Simulation summary

potassium uranium telluride (KU$_2$Te$_6$) (#71) by HSE06 (remark: another spin order may be lower) -> total magnetic moment 3.57 μB/formula unit
PbZr(BO$_3$)$_2$ (#148) by r2SCAN -> net magnetisation per formula unit 0.00 Bohr magnetons